At the r2SCAN meta-GGA level, CsBe4(BO3)3 in Pnma shows a lattice vibrational entropy at 50 K of 17 J/(mol K), a lattice vibrational entropy at 100 K of 53 J/(mol K), a lattice vibrational entropy at 200 K of 131 J/(mol K), a lattice vibrational entropy at 298 K of 207 J/(mol K), a lattice vibrational entropy at 600 K of 410 J/(mol K) and a lattice vibrational entropy at 1000 K of 598 J/(mol K).
According to a learned potential, harmonic, at constant volume, without any electrons' part, on a structure that the potential relaxed and DFT didn't, Zr3Ti2TaO in Fd-3m (element: Ta) has a MLIP harmonic CV(298 K) of 161.0 J/(mol K).